Computed values

* SrMoF6 (P312): r2SCAN+U shifted to the HSE06 gap calculated onset above band gap 3.20 eV, onset of direct absorption at 10 per μm 5.74 eV, direct absorption at 589 nm 0.00 per μm, efficiency of an ideal solar cell 0.5 μm thick by direct absorption 0.3 %
* MgScIrNi (F-43m, no. 216): PBEsol resistivity at 300 K 8 μΩ cm
* FeGaI6 (Cm, no. 8), at 0.5 GPa: HSE06+D3 volume 43 Å³ per atom
* YMnPd6 (P4/mmm, no. 123): r2SCAN shear modulus 48.8 GPa, Young's modulus 132 GPa, Poisson ratio 0.35, density 10.1 g/cm³, hydrostatic bulk modulus 146 GPa, universal anisotropy index 1.4
* Co3Ni3C (P-3m1, no. 164): r2SCAN energy of formation 0.1 eV per atom
* Mg4RhPtIn2 (P-6m2, no. 187): r2SCAN plasma frequency 5.56 eV, rms Fermi velocity 7.04 ×10⁵ m/s, resistivity times mean free path 12.0 ×10⁻¹⁶ Ω m², lowest plasma frequency 4.31 eV, highest plasma frequency 6.09 eV, resistivity times mean free path along best axis 10.3 ×10⁻¹⁶ Ω m²
* Rb2LiAlSb2 (Ibam): r2SCAN+rVV10 shifted to the HSE06 gap refractive index at 589 nm (along a) 3.40, refractive index at 589 nm (along b) 3.10, refractive index at 589 nm (along c) 3.52
* Sc2PTe (R3m): r2SCAN permittivity at 633 nm (ε1) 7.8, permittivity at 633 nm (ε2) 11